DFT results

NaYS2(0001)/InS(010) heterointerface; r2SCAN+rVV10 with HSE06 band edges; valence offset (film less substrate): 1.50 eV; conduction offset (film less substrate): 2.79 eV